First-principles data

V₃P₂S in P6₃/mmc, hexagonal, start: r²SCAN / G0W0@r²SCAN / τe at 2 eV (G₀W₀): 4.7 fs / G0W0 electron inelastic scattering length at 2 eV: 0.9 nm / τh at 2 eV (G₀W₀): 5.0 fs / hot-hole inelastic mean free path λh at 2 eV from one-shot GW: 2.0 nm / G0W0 electron inelastic scattering length at 5 eV: 0.5 nm
Cu₅Te₄ in P4mm, tetragonal, start: r²SCAN / G0W0@r²SCAN / τe at 2 eV (G₀W₀): 11.8 fs / G0W0 electron inelastic scattering length at 2 eV: 6.8 nm / τh at 2 eV (G₀W₀): 4.3 fs / hot-hole inelastic mean free path λh at 2 eV from one-shot GW: 0.8 nm / G0W0 electron inelastic scattering length at 5 eV: 1.4 nm
Al₄Ag₈Ba in I4/mmm, tetragonal / G0W0@r²SCAN / τe at 2 eV (G₀W₀): 10.0 fs / G0W0 electron inelastic scattering length at 2 eV: 7.2 nm / G0W0 electron inelastic scattering length at 5 eV: 1.9 nm / τh at 2 eV (G₀W₀): 6.7 fs / hot-hole inelastic mean free path λh at 2 eV from one-shot GW: 5.0 nm
SnSb₂ in Cmmm, orthorhombic / G0W0@r²SCAN / τe at 2 eV (G₀W₀): 9.3 fs / G0W0 electron inelastic scattering length at 2 eV: 13.5 nm / G0W0 electron inelastic scattering length at 5 eV: 3.3 nm / τh at 2 eV (G₀W₀): 7.7 fs / hot-hole inelastic mean free path λh at 2 eV from one-shot GW: 8.6 nm
Ag₂Ba₃ in R3̄, rhombohedral / G0W0@r²SCAN / τe at 2 eV (G₀W₀): 2.0 fs / G0W0 electron inelastic scattering length at 2 eV: 0.5 nm / G0W0 electron inelastic scattering length at 5 eV: 0.189 nm / τh at 2 eV (G₀W₀): 3.6 fs / hot-hole inelastic mean free path λh at 2 eV from one-shot GW: 0.6 nm
rock-salt ScSe / G0W0@r²SCAN / τe at 2 eV (G₀W₀): 1.88 fs / G0W0 electron inelastic scattering length at 2 eV: 0.6 nm / G0W0 electron inelastic scattering length at 5 eV: 0.5 nm / τh at 2 eV (G₀W₀): 2.1 fs / hot-hole inelastic mean free path λh at 2 eV from one-shot GW: 1.1 nm
Y4Te3Se in P-3m1, start: r²SCAN / G0W0@r²SCAN / τe at 2 eV (G₀W₀): 4.4 fs / G0W0 electron inelastic scattering length at 2 eV: 1.8 nm / G0W0 electron inelastic scattering length at 5 eV: 0.5 nm